Ni2LiP2 (I4/mmm) was studied in PBEsol+DMFT, where its electronic specific-heat coefficient γ equals 6.835 mJ/(mol K²).

ordered YSn0.5Si0.5 (Amm2) was studied in r²SCAN, where its ΔE_hull equals 60 meV per atom, its atomisation energy per atom equals 4.86 eV atom⁻¹, its density of states at the Fermi level equals 0.46 per eV per atom, its band-structure Sommerfeld coefficient γ_band equals 2.16 mJ/(mol K²), its D_calc equals 5.46 g cm⁻³ and its formation energy E_f calculated with spin–orbit coupling (SOC) equals -0.818 eV atom⁻¹.

Within r²SCAN, Ir3Ba2As4 (Fmmm) is found to have a ΔE_hull of 80 meV per atom, an atomisation energy per atom of 4.84 eV atom⁻¹, a density of states at the Fermi level of 0.72 per eV per atom, a band-structure Sommerfeld coefficient γ_band of 15.21 mJ/(mol K²), a D_calc of 8.97 g cm⁻³ and a formation energy E_f calculated with spin–orbit coupling (SOC) of -0.722 eV atom⁻¹.

Within r²SCAN, Zn4Mg4La5 (I4/m) is found to have a ΔE_hull of 40 meV per atom, an atomisation energy per atom of 2.72 eV atom⁻¹, a density of states at the Fermi level of 0.78 per eV per atom, a band-structure Sommerfeld coefficient γ_band of 23.8 mJ/(mol K²) and a D_calc of 5.10 g cm⁻³.

SrAu4Ga (Cmcm) was studied in r²SCAN, where its ΔE_hull equals 93 meV per atom, its atomisation energy per atom equals 3.50 eV atom⁻¹, its density of states at the Fermi level equals 0.31 per eV per atom, its band-structure Sommerfeld coefficient γ_band equals 4.38 mJ/(mol K²), its D_calc equals 12.66 g cm⁻³ and its formation energy E_f calculated with spin–orbit coupling (SOC) equals -0.436 eV atom⁻¹.

Within PET-MAD, harmonic, at constant volume, on a structure that the potential relaxed and DFT didn't, AlSc2BiTe5 (Pm) is found to have a harmonic phonon heat capacity at 298 K calculated with a machine-learned potential of 215.1 J/(mol K).

RhTaP (P-62m) was studied in r²SCAN, where its ΔE_hull equals 46 meV per atom, its atomisation energy per atom equals 6.44 eV atom⁻¹, its density of states at the Fermi level equals 0.38 per eV per atom, its band-structure Sommerfeld coefficient γ_band equals 2.67 mJ/(mol K²), its D_calc equals 12.27 g cm⁻³ and its formation energy E_f calculated with spin–orbit coupling (SOC) equals -0.838 eV atom⁻¹.

Within PBEsol+DMFT, the (111) surface of Co3Pd (Pm-3m) (6.2 Å film) is found to have an electronic specific-heat coefficient γ of 200.24 mJ/(mol K²).

PtPd2CoSe6 (R-3) was studied in PBEsol+DMFT, where its electronic specific-heat coefficient γ equals 15.28 mJ/(mol K²).

Ni3RuSb3 (P21) was studied in PET-MAD, harmonic, at constant volume, on a structure that the potential relaxed and DFT didn't, where its harmonic phonon heat capacity at 298 K calculated with a machine-learned potential equals 166.6 J/(mol K).

Within r2SCAN+U+rVV10, TiOBr (Pmmn) is found to have a vib. entropy (50 K) of 9.0 J/(mol K), a vib. entropy (100 K) of 25.5 J/(mol K), a vib. entropy (200 K) of 56.1 J/(mol K), a vib. entropy (298 K) of 79.5 J/(mol K), a vib. entropy (600 K) of 127.2 J/(mol K) and a vib. entropy (1000 K) of 164.4 J/(mol K).

Within PET-OMAD-S (machine-learned potential), Cd2MgS2Te (P3m1) is found to have a min. optical phonon freq. at Γ (imag. as negative) of 34.03 cm⁻¹, a mean linear thermal expansivity at room temperature of 5.005 ppm/°C, an average Grüneisen parameter at room temperature of 0.514, a Cp (300 K) of 140.64 J/(mol K) and a standard entropy at 298.15 K of 225.60 J/(mol K).

Ta6PdPt (Pm-3) was studied in PBEsol+DMFT, where its electronic specific-heat coefficient γ equals 16.512 mJ/(mol K²).

Within r2SCAN+U, MnAg3F7 (Cm) is found to have a vib. entropy (50 K) of 51 J/(mol K), a vib. entropy (100 K) of 129 J/(mol K), a vib. entropy (200 K) of 260 J/(mol K), a vib. entropy (298 K) of 353 J/(mol K), a vib. entropy (600 K) of 534 J/(mol K) and a vib. entropy (1000 K) of 671 J/(mol K).

Au13Mg3 (P4mm) was studied in r²SCAN, where its ΔE_hull equals 6 meV per atom, its atomisation energy per atom equals 3.41 eV atom⁻¹, its density of states at the Fermi level equals 0.25 per eV per atom, its band-structure Sommerfeld coefficient γ_band equals 9.4 mJ/(mol K²), its D_calc equals 15.77 g cm⁻³ and its formation energy E_f calculated with spin–orbit coupling (SOC) equals -0.313 eV atom⁻¹.

Within r²SCAN, cation-ordered orthorhombic TiZnN2 is found to have a CV,m at 50 K of 10.0 J/(mol K), a CV,m at 100 K of 28.8 J/(mol K), a CV,m at 200 K of 56.4 J/(mol K), a CV,m at 298 K of 73.2 J/(mol K), a CV,m at 600 K of 91.2 J/(mol K) and a CV,m at 1000 K of 96.4 J/(mol K).

SrRhGeH (P4/nmm) was studied in r²SCAN, where its ΔE_hull equals 4 meV per atom, its atomisation energy per atom equals 4.14 eV atom⁻¹, its density of states at the Fermi level equals 0.19 per eV per atom, its band-structure Sommerfeld coefficient γ_band equals 1.80 mJ/(mol K²) and its D_calc equals 5.98 g cm⁻³.

Within r²SCAN, AlGa2Pd4Sc (R-3m) is found to have a ΔE_hull of 43 meV per atom, an atomisation energy per atom of 4.52 eV atom⁻¹, a density of states at the Fermi level of 0.40 per eV per atom, a band-structure Sommerfeld coefficient γ_band of 7.60 mJ/(mol K²) and a D_calc of 8.72 g cm⁻³.

SrTi4(AsO4)6 (R-3) was studied in r²SCAN, where its CV,m at 50 K equals 105 J/(mol K), its CV,m at 100 K equals 262 J/(mol K), its CV,m at 200 K equals 494 J/(mol K), its CV,m at 298 K equals 626 J/(mol K), its CV,m at 600 K equals 784 J/(mol K) and its CV,m at 1000 K equals 836 J/(mol K).

Within r²SCAN, PdTi6Se2 (P-62m) is found to have a ΔE_hull of 76 meV per atom, an atomisation energy per atom of 4.83 eV atom⁻¹, a density of states at the Fermi level of 0.48 per eV per atom, a band-structure Sommerfeld coefficient γ_band of 10.08 mJ/(mol K²) and a D_calc of 6.27 g cm⁻³.

Within r2SCAN+rVV10, Lu7Cs2CCl18 (R-3) is found to have a ΔE_hull of 0.0 meV per atom, an atomisation energy per atom of 4.78 eV atom⁻¹, a density of states at the Fermi level of 0.36 per eV per atom, a band-structure Sommerfeld coefficient γ_band of 23.8 mJ/(mol K²) and a D_calc of 4.89 g cm⁻³.

Within r²SCAN, Hf2CN (R-3m) is found to have a ΔE_hull of 9 meV per atom, an atomisation energy per atom of 7.84 eV atom⁻¹, a density of states at the Fermi level of 0.22 per eV per atom, a band-structure Sommerfeld coefficient γ_band of 2.08 mJ/(mol K²), a D_calc of 13.19 g cm⁻³ and a formation energy E_f calculated with spin–orbit coupling (SOC) of -1.555 eV atom⁻¹.

Within r²SCAN, Hf3MnPt12 (P4/mmm) is found to have a ΔE_hull of 0.0 meV per atom, an atomisation energy per atom of 6.66 eV atom⁻¹, a density of states at the Fermi level of 0.43 per eV per atom, a band-structure Sommerfeld coefficient γ_band of 16.0 mJ/(mol K²), a D_calc of 19.23 g cm⁻³ and a formation energy E_f calculated with spin–orbit coupling (SOC) of -0.974 eV atom⁻¹.

MoTlOF2 (Imma) (C2/m order) was studied in PBEsol+DMFT, where its electronic specific-heat coefficient γ equals 17.115 mJ/(mol K²).